{"formula": "monoclinic VSe3", "sg": "P2_1/m, #11", "case": "at 600 K", "xc": "r2SCAN+rVV10", "lattice thermal conductivity κL in the a direction [W/m-K]": 0.46, "lattice thermal conductivity along the b axis [W/m-K]": 3.9, "lattice thermal conductivity along [001] [W/m-K]": 0.59}
{"formula": "Ba7Fe6S14", "sg": "C2/c", "xc": "r2SCAN+rVV10", "heat of formation [eV/atom]": -1.6}
{"formula": "rhombohedral RhNiSr3O6", "sg": "R-3c, #167", "xc": "r2SCAN+U", "average volume per atom [Å³/atom]": 13}
{"formula": "tetragonal IrCoLaGe2", "sg": "I-4m2, #119", "xc": "r2SCAN", "worst-axis ρ0λ [×10⁻¹⁶ Ω m²]": 19.6}